DFT results

crystal	symmetry	case	method	remark	result
orthorhombic RhNiAg$_4$	Pmmm	in the unit cell of RhPdAg$_4$	DFT-HSE06	doubtful	lowest zone-centre optic mode frequency (negative when imaginary) 44.30 cm^-1
RbKSb2S4	C2	+1.6% (001) biaxial strain, out-of-plane dimension fixed	PET-OMat-S+D3(BJ) (machine-learned potential)	-	lowest zone-centre optic mode frequency (negative when imaginary) 43.93 cm^-1
cubic ZrRuFeSi	F$\bar{4}$3m	-	DFT-HSE06	-	lowest zone-centre optic mode frequency (negative when imaginary) 247.5 cm^-1
orthorhombic GaAl$_3$P$_2$As$_2$	Pmm2	-	DFT-PBEsol	-	lowest zone-centre optic mode frequency (negative when imaginary) 75.56 cm^-1; orientation-averaged phonon thermal conductivity at room temperature 32.51 W/(m·K); average lattice thermal conductivity of the isotopically pure crystal at room temperature 32.83 W/(m·K)
orthorhombic AuAlSeTe	I2$_1$2$_1$2$_1$	-	PET-MAD-S 1.6 (machine-learned potential)	-	lowest zone-centre optic mode frequency (negative when imaginary) -29.78 cm^-1
cubic Be$_3$HgTe$_4$	P$\bar{4}$3m	-	DFT-r2SCAN	-	lowest zone-centre optic mode frequency (negative when imaginary) 51.99 cm^-1
As3PSe6	Pm	-	BEEF-vdW	-	lowest zone-centre optic mode frequency (negative when imaginary) 41.16 cm^-1
hexagonal Hf$_2$Al	P6$_3$/mmc	-	DFT (LDA)	-	lowest zone-centre optic mode frequency (negative when imaginary) 79.94 cm^-1
BaLa2Ag3	P4/mmm	-	DFT-HSE06	-	lowest zone-centre optic mode frequency (negative when imaginary) 37.69 cm^-1
trigonal InAl$_3$P$_4$	P3m1	-	PET-OMat-S (machine-learned potential)	-	lowest zone-centre optic mode frequency (negative when imaginary) 58.54 cm^-1
rhombohedral V$_2$GaC	R3m	-	MACE-MPA-0 (machine-learned potential)	-	lowest zone-centre optic mode frequency (negative when imaginary) 113.6 cm^-1
tetragonal Nb$_2$Co$_2$GaP	I$\bar{4}$2d	-	MACE-MPA-0 (machine-learned potential)	-	lowest zone-centre optic mode frequency (negative when imaginary) 107.7 cm^-1
rhombohedral NaScBi$_2$O$_6$	R3	-	DFT-r2SCAN	-	lowest zone-centre optic mode frequency (negative when imaginary) 110.8 cm^-1
monoclinic NbP$_2$	C2/m	(001) plane strained biaxially by +0.5%	PET-OMat-S (machine-learned potential)	-	lowest zone-centre optic mode frequency (negative when imaginary) 154.6 cm^-1
tetragonal CaGa$_2$SiN$_4$	I$\bar{4}$2m	-	PET-MAD-S 1.6 (machine-learned potential)	-	lowest zone-centre optic mode frequency (negative when imaginary) 204.7 cm^-1; orientation-averaged phonon thermal conductivity at room temperature 27.48 W/(m·K); in-plane (⊥ c) lattice thermal conductivity at room temperature 29.88 W/(m·K); lattice thermal conductivity in the c direction at room temperature 22.67 W/(m·K); average lattice thermal conductivity of the isotopically pure crystal at room temperature 28.20 W/(m·K)
LuMoO4Br	P-1	+1.6% uniaxial strain along [001], other dimensions held	PET-OMAD-S (machine-learned potential)	-	lowest zone-centre optic mode frequency (negative when imaginary) 49.32 cm^-1